At the r2SCAN level, ZnCu$_{2}$Y (P6$_{3}$/mmc) shows a cell volume (8 atoms) of 136.0 Å³ and a volume per atom of 17.00 Å³.
At the PBEsol level, Sc$_{3}$BC$_{3}$ (P4/mmm) shows a cell volume (7 atoms) of 83.73 Å³.
According to r2SCAN, NaTiO$_{5}$P (Cc) has a cell volume of 360.6 Å³ and a number of atoms in the cell of 32.
At the r²SCAN+U level, FeLi$_{2}$O$_{3}$ (Fddd) shows a cell volume of 813.1 Å³ and a number of atoms in the cell of 96.